First-principles data

compound & symmetry & method & distance to the next valence band of its spin [eV] \\
\hline
LiTlRuBr6 & P312 & r²SCAN+rVV10 & 0.14 \\
CaFeOSe & Pnma & r2SCAN & 0.00 \\
Y6RhO12 & R-3 & r2SCAN & 0.00 \\
Rb2(O2)(OH) & Fmmm & r2SCAN & 0.44 \\